First-principles data

ScPdGe (Pnma); r2SCAN meta-GGA; nearest neighbours (Pd–Ge): 2.51 Å; nearest neighbours (Sc–Ge): 2.87 Å
C$_{12}$H$_{30}$IKN$_{6}$O$_{6}$ (R-3); r2SCAN+rVV10; nearest neighbours (O–H): 1.01 Å; nearest neighbours (N–H): 1.02 Å; nearest neighbours (C–H): 1.10 Å; nearest neighbours (K–O): 2.64 Å; nearest neighbours (H–I): 3.07 Å
K2ScAlO4 (I-4); r2SCAN meta-GGA; nearest neighbours (Al–O): 1.77 Å; nearest neighbours (Sc–O): 1.97 Å; nearest neighbours (K–O): 2.71 Å
CoPtS4 (C2/m); r2SCAN+rVV10; nearest neighbours (Co–S): 2.24 Å; nearest neighbours (Pt–S): 2.36 Å
KNb$_{5}$O$_{13}$ (Pbcm); r2SCAN meta-GGA; nearest neighbours (Nb–O): 1.86 Å; nearest neighbours (K–O): 2.72 Å
YTiCo$_{2}$ (P4/mmm); r2SCAN meta-GGA; nearest neighbours (Ti–Co): 2.58 Å; nearest neighbours (Y–Co): 2.95 Å
Sr2HfO4 (Pbam); r2SCAN meta-GGA; nearest neighbours (Hf–O): 2.06 Å; nearest neighbours (Sr–O): 2.48 Å
Na2Ba6Ru2V2O17 (P63/mmc); r2SCAN meta-GGA; nearest neighbours (V–O): 1.69 Å; nearest neighbours (Ru–O): 1.88 Å; nearest neighbours (Na–O): 2.26 Å; nearest neighbours (Ba–O): 2.62 Å
B$_{2}$SeS$_{2}$ (I4$_{1}$md); r2SCAN meta-GGA; nearest neighbours (B–S): 1.92 Å; nearest neighbours (B–Se): 2.03 Å
Cs$_{3}$Y$_{2}$PuSe$_{6}$ (C2/m); r2SCAN+rVV10; nearest neighbours (Y–Se): 2.89 Å; nearest neighbours (Pu–Se): 2.94 Å; nearest neighbours (Cs–Se): 3.55 Å
InSe (I4/mmm); r2SCAN meta-GGA; nearest neighbours (In–Se): 2.65 Å
Y$_{2}$Cu$_{2}$O$_{5}$ (Pna2$_{1}$); r2SCAN meta-GGA; nearest neighbours (Cu–O): 1.92 Å; nearest neighbours (Y–O): 2.22 Å
MnRhPt$_{6}$ (Fm-3m); r2SCAN meta-GGA; nearest neighbours (Mn–Pt): 2.76 Å; nearest neighbours (Rh–Pt): 2.76 Å
La$_{5}$RhIr$_{2}$ (Cmcm); r2SCAN meta-GGA; nearest neighbours (La–Ir): 2.77 Å; nearest neighbours (La–Rh): 2.78 Å
PtS2 (R-3m); r2SCAN+rVV10; nearest neighbours (Pt–S): 2.39 Å
Ti2Co3Sn2 (R3m); r2SCAN meta-GGA; nearest neighbours (Co–Sn): 2.54 Å; nearest neighbours (Ti–Co): 2.55 Å
YNi$_{4}$B (P6/mmm); r2SCAN meta-GGA; nearest neighbours (Ni–B): 2.02 Å; nearest neighbours (Ni–Ni): 2.46 Å; nearest neighbours (Y–B): 2.86 Å; nearest neighbours (Y–Ni): 2.86 Å
Cs$_{2}$PuBr$_{6}$ (Fm-3m); r2SCAN+rVV10; nearest neighbours (Pu–Br): 2.75 Å; nearest neighbours (Cs–Br): 3.87 Å
ordered Sc$_{3}$Hf$_{1.5}$Zr$_{0.5}$ (P2$_{1}$/m); r2SCAN meta-GGA; nearest neighbours (Sc–Hf): 2.87 Å; nearest neighbours (Sc–Zr): 2.96 Å; nearest neighbours (Sc–Sc): 3.16 Å
Ag$_{3}$CuO$_{2}$ (R-3m); r2SCAN meta-GGA; nearest neighbours (Cu–O): 1.80 Å; nearest neighbours (Ag–O): 2.09 Å
LiSrBiCl$_{6}$ (P-31c); r2SCAN+rVV10; nearest neighbours (Li–Cl): 2.66 Å; nearest neighbours (Bi–Cl): 2.72 Å; nearest neighbours (Sr–Cl): 2.88 Å
Sc$_{2}$Mn$_{5}$B$_{4}$ (Fmmm); r2SCAN meta-GGA; nearest neighbours (Mn–B): 2.00 Å; nearest neighbours (Sc–B): 2.68 Å
LiLa$_{3}$SiS$_{7}$ (P6$_{3}$); r2SCAN meta-GGA; nearest neighbours (Si–S): 2.10 Å; nearest neighbours (Li–S): 2.62 Å; nearest neighbours (La–S): 2.88 Å
K2BaPu2O7 (I4/mmm); r2SCAN+U; nearest neighbours (Pu–O): 1.96 Å; nearest neighbours (K–O): 2.64 Å; nearest neighbours (Ba–O): 2.94 Å